Simulation summary

| formula | space group | theory | remark | formation energy referenced to the Pm-3m phases of Ni3Ge and Ni3Pb [meV per atom] |
|---|---|---|---|---|
| Ge2 Ni9 Pb1 | P-3m1, no. 164 | HSE06 | doubtful: it includes the strain energy of another functional's geometry | 34.79 |